Computed values

| crystal | symmetry | method | result |
|---|---|---|---|
| HfTiCoIr | F-43m, No. 216 | r2SCAN meta-GGA | Co spin moment magnitude (with SOC) 1.64 μB; Ir spin moment magnitude (with SOC) 0.19 μB; total spin magnetization with SOC 1.76 μB per formula unit |
| CrW<sub>3</sub>(PO<sub>4</sub>)<sub>6</sub> | P1, No. 1 | r²SCAN+U | Cr spin moment magnitude (with SOC) 2.42 μB; W spin moment magnitude (with SOC) 0.42 μB; total spin magnetization with SOC 0.13 μB per formula unit |